Computed values

With r2SCAN meta-GGA, we obtain for Ag4PaF10 in I4/m a mean Bader charge (Ag) of 0.96 e, a mean Bader charge (Pa) of 3.28 e and a mean Bader charge (F) of -0.71 e.
Calculations on TiCoRuZn in P4mm, tetragonal with r2SCAN meta-GGA yield a mean Bader charge (Ti) of 1.41 e, a mean Bader charge (Co) of -0.56 e, a mean Bader charge (Ru) of -0.97 e and a mean Bader charge (Zn) of 0.12 e.
With r2SCAN+U, we obtain for Ag2FeCrO4 in P-3m1, trigonal a mean Bader charge (Ag) of 0.52 e, a mean Bader charge (Fe) of 1.92 e, a mean Bader charge (Cr) of 1.86 e and a mean Bader charge (O) of -1.21 e.
Calculations on Sr2ScSnO6 in Fm-3m, cubic with r2SCAN meta-GGA yield a mean Bader charge (Sr) of 1.65 e, a mean Bader charge (Sc) of 2.09 e, a mean Bader charge (Sn) of 2.59 e and a mean Bader charge (O) of -1.33 e.
With r2SCAN meta-GGA, we obtain for Ba3LaRhO6 in R-3c, rhombohedral a mean Bader charge (Ba) of 1.53 e, a mean Bader charge (La) of 1.98 e, a mean Bader charge (Rh) of 1.18 e and a mean Bader charge (O) of -1.29 e.
Calculations on LaGa4 in Imma, orthorhombic with r2SCAN meta-GGA yield a mean Bader charge (La) of 1.33 e and a mean Bader charge (Ga) of -0.33 e.
With r2SCAN meta-GGA, we obtain for Ti2Rh6H in Fm-3m, cubic a mean Bader charge (Ti) of 1.57 e, a mean Bader charge (Rh) of -0.51 e and a mean Bader charge (H) of -0.10 e.
With r2SCAN+U, we obtain for rhodonite (CaMn4Si5O15) a mean Bader charge (Ca) of 1.64 e, a mean Bader charge (Mn) of 1.57 e, a mean Bader charge (Si) of 3.32 e and a mean Bader charge (O) of -1.64 e.